Calculated properties

[r²SCAN] Sc₆Pt₂S in No. 14: average Sc Bader charge = 1.30 e, average Pt Bader charge = -3.05 e, average S Bader charge = -1.70 e
[HSE06+SOC] Ba₃Nb₂O₂(PO₄)₄ in No. 2, holes: Seebeck coefficient (1e+18 cm⁻³ doping, 900 K) = 751 uV/K, Seebeck coefficient (1e+19 cm⁻³ doping, 900 K) = 552 uV/K, Seebeck coefficient (1e+20 cm⁻³ doping, 900 K) = 354 uV/K, Seebeck coefficient (1e+21 cm⁻³ doping, 900 K) = 159 uV/K
[r²SCAN] slawsonite (strontium aluminosilicate): me* (7° from c*) = 0.46 m_0, conduction-band effective mass normal to that direction = 0.48 m_0
[r2SCANh] CaW₂O₆ in No. 63, without spin polarization: mean atomic volume = 13 A^3/atom
[rVV10] MgZnAsI in No. 166: ΔHf = -0.7 eV per atom
[HSE06+SOC] La2HfN2S2 in I4/mmm: intrinsic Seebeck coefficient along the a axis at 900 K = -49 uV/K, intrinsic Scc(900 K) = -829 uV/K
[r²SCAN] Zr₂Ru₃In in No. 123: elastic constant C11 = 336 GPa, elastic constant C12 = 120 GPa, elastic constant C13 = 116 GPa, elastic constant C33 = 318 GPa, elastic constant C44 = 71.9 GPa, elastic constant C66 = 90.6 GPa
[r2SCAN+rVV10] MnNbS4 in P2/m: Nb quadrupolar coupling constant CQ (absolute value) = 43.8 MHz, highest Nb NQR frequency = 7.24 MHz
[r2SCAN+SOC] ScTi₂N₃ in No. 164, same cell size and shape as ScHf₂N₃: calculated VBM–CBM gap = 0.0 eV
[r²SCAN] KEu(SeO₃)₂ in No. 15: ΔHf = -1.7 eV per atom
[GGA-PBEsol] Cs₂TeO₂F₄ in No. 12 (remark: doubtful): directional harmonic mean hole mass ⟨1/mh*⟩⁻¹ = 3.374 m_0
[strained cells' levels (r2SCAN, without spin-orbit coupling)] RbNbSe₃ in No. 19, temperature: 600, bands: hse06, carriers: electrons, doping: 19: electron deformation potential = 1.8 eV
[r²SCAN] Pd₆PtGa in No. 123: bulk modulus B0 = 192 GPa
[TPSS] TiIr₂In in No. 123, same cell size and shape as ScIr₂In: average DOS within approximately ±0.2 eV of the Fermi level = 0.717 states/eV per atom, Fermi-surface average of vF = 3.132 10⁵ m/s
[r²SCAN] YFeRh₄Ga₂ in No. 123: electric field gradient Vzz at Y = 1.88 ×10²¹ V/m², yttrium electric field gradient (EFG) asymmetry parameter = 0.00, electric field gradient Vzz at Fe = 0.08 ×10²¹ V/m², iron electric field gradient (EFG) asymmetry parameter = 0.00, electric field gradient Vzz at Rh = -2.53 ×10²¹ V/m², rhodium electric field gradient (EFG) asymmetry parameter = 0.69
[r²SCAN] Ba₃Sr₄O₇ in No. 71: electron effective mass along the a axis = 0.50 m_0, me* along b = 0.53 m_0, electron effective mass along [001] = 1.0 m_0
[HSE] BaH₂TeO₂F₄ in No. 31, (010) facet, terminated by 2 O over 2 H, from the bulk band edges: valence band maximum below the vacuum level = 7.8 eV
[r²SCAN] Mg2Ni3Si2 in Pmma: Re(ε) at 633 nm = -7.1, absorptive part ε2 of the complex permittivity for 633 nm light = 19
[HSE] α-cadmium diphosphide, H interstitial (Hᵢ): transition level (+1/-1) above Ev = 1.47 eV, transition level (+1/-1) below Ec = 0.65 eV
[r²SCAN] BaAl2Si2 in I4/mmm: ρ(300 K) = 35 μΩ-cm
[HSE] Fr2MoOI5 in I4mm, -1.5% uniaxial strain along [110] (remark: not the ground state): magnetization M = 0.1 μ_B/atom
[HSE] La₃Cd₂Sb₃O₁₄ in No. 166: calculated minimum direct energy gap = 3.70 eV, calculated band gap with SOC = 3.69 eV, calculated direct band gap with SOC = 3.69 eV
[HSE06+SOC] ZnBe₂Te₃ in No. 9, electrons: Seebeck coefficient (1e+18 cm⁻³ doping, 600 K) = -602 uV/K, Seebeck coefficient (1e+19 cm⁻³ doping, 600 K) = -405 uV/K, Seebeck coefficient (1e+20 cm⁻³ doping, 600 K) = -218 uV/K, Seebeck coefficient (1e+21 cm⁻³ doping, 600 K) = -80 uV/K
[r2SCAN+SOC] titanium(IV) oxide-II in No. 60, electrons: Seebeck coefficient (1e+18 cm⁻³ doping, 300 K) = -786 uV/K, Seebeck coefficient (1e+19 cm⁻³ doping, 300 K) = -588 uV/K, Seebeck coefficient (1e+20 cm⁻³ doping, 300 K) = -391 uV/K, Seebeck coefficient (1e+21 cm⁻³ doping, 300 K) = -204 uV/K